formula & space group & functional & result \\
\hline
monoclinic Mo5Fe & C2/m, #12 & MACE-MPA-0 (machine-learned potential) & volume of the conventional unit cell 181.6 Å³; number of formula units Z 2 \\
orthorhombic V2Pd & Fmmm, #69 & HSE & cell volume (Z = 4) 163.0 Å³ \\
monoclinic NaZr2F8 & C2/m, #12 & r²SCAN & unit cell volume (Z = 2) 260.7 Å³ \\
Cu2SeSO8 & Amm2 & SevenNet-0 (machine-learned potential) & unit cell volume (Z = 2) 291.6 Å³ \\
brookite (titanium(IV) oxide) & - & PET-OMAD-S (machine-learned potential) & unit-cell volume 255.1 Å³; number of atoms in the cell 24 \\
triclinic VWO5 & P-1, #2 & r2SCAN+U & volume of the unit cell 154.6 Å³; number of atoms in the cell 14 \\
rhombohedral InGaO3 & R32, #155 & SevenNet-l3i5 (machine-learned potential) & volume of the conventional unit cell (hexagonal axes) 349.4 Å³; number of atoms in the cell 30; volume per atom 11.65 Å³ \\
Al8Te3Se3S2 & P3m1 & DFT-LDA & volume of the conventional unit cell 406.0 Å³; number of atoms in the cell 16 \\
rhombohedral InYO2 & R-3m, #166 & SevenNet-l3i5 (machine-learned potential) & unit cell volume (hexagonal axes) 206.2 Å³; number of formula units Z 3; volume per atom 17.18 Å³ \\
tetragonal In2SbAs & P-4m2, #115 & PET-MAD-S 1.6 (machine-learned potential) & volume of the unit cell 126.2 Å³; number of formula units Z 1 \\
rhombohedral Nb3CP2 & R32, #155 & GGA-PBEsol & cell volume (hexagonal axes) 256.4 Å³; number of atoms in the cell 18 \\
trigonal NbW3Se7Te & P3m1, #156 & HSE06+D3(BJ) & unit-cell volume (12 atoms) 237.0 Å³ \\
rhombohedral Y2AsBr2 & R-3m, #166 & r²SCAN & volume of the conventional unit cell (hexagonal axes, 15 atoms) 434.4 Å³; volume per atom 28.96 Å³ \\
tetragonal CsTlSeO4 & I-4, #82 & r2SCAN+rVV10 & conventional cell volume (Z = 2) 380.1 Å³ \\
defect chalcopyrite CdGa2S4 & I-4 & HSEsol & unit cell volume 310.4 Å³; number of atoms in the cell 14; volume per atom 22.17 Å³ \\
rhombohedral Al3B2As5 & R3m, #160 & r²SCAN & conventional cell volume (hexagonal axes) 575.5 Å³; number of atoms in the cell 30 \\
monoclinic Zn4SSeTe2 & C2/m, #12 & SevenNet-0 (machine-learned potential) & unit cell volume 336.9 Å³; number of formula units Z 2 \\
BaHfAu2Ga2 & Amm2 & BEEF-vdW & unit cell volume (Z = 2) 282.7 Å³; volume per atom 23.56 Å³ \\
tetragonal PbMgO2 & P4/nmm, #129 & SevenNet-l3i5+D3(BJ) (machine-learned potential) & unit cell volume 121.1 Å³; number of formula units Z 2 \\
monoclinic Zr2TiO6 & P21/c, #14 & r²SCAN & conventional cell volume 408.6 Å³; number of formula units Z 4 \\
tetragonal Sc2HfZr3Zn6 & I4mm, #107 & GGA-PBEsol & unit cell volume (24 atoms) 425.9 Å³ \\
WMo3S8 & Pmm2 & r2SCAN+D3(BJ) & cell volume V 215.0 Å³; number of formula units Z 1 \\
orthorhombic LaMn2AsN & Cmcm, #63 & r²SCAN & unit cell volume (20 atoms) 331.2 Å³; volume per atom 16.56 Å³ \\
thiospinel CuIr2S4 & - & r²SCAN & volume of the unit cell 957.0 Å³; number of atoms in the cell 56 \\